First-principles data

| crystal | space group | theory | result |
|---|---|---|---|
| Cu2AsS3 | Cmc21 | r²SCAN | As NQCC (absolute value) 117 MHz; highest nuclear quadrupole resonance frequency of arsenic 59.0 MHz |
| tetragonal In4BiS3 | I4/mmm | r²SCAN | cell volume per atom 24.6 Å³ per atom |